Calculated properties

Task: estimate the r²SCAN+U result for Co₃Cr₄P₆O₂₄ (P1̄, #2).
Answer: square root of the per-axis mean-square displacement (MSD) of Co at 298 K 0.075 angstrom, square root of the per-axis mean-square displacement (MSD) of Cr at 298 K 0.058 angstrom, square root of the per-axis mean-square displacement (MSD) of P at 298 K 0.058 angstrom and square root of the per-axis mean-square displacement (MSD) of O at 298 K 0.081 angstrom